Sr5As2OS (P4/mmm), (1 0 1) surface, outermost layer a half-occupied layer of Sr2O, subsurface Sr; r2SCAN+rVV10; γ_avg 0.85 J/m²; mean tensile surface stress τ (in-plane average) -0.1 N/m